Simulation summary

Task: estimate the r²SCAN+rVV10 result for amorphous C95H5 at 3.152 g/cm³ (remark: a learned potential made the glass).
Answer: Young's modulus 761 GPa, average coordination number 3.76, mean bond length 1.521 Å, E_form 0.572 eV atom⁻¹ and pressure (p) 13 GPa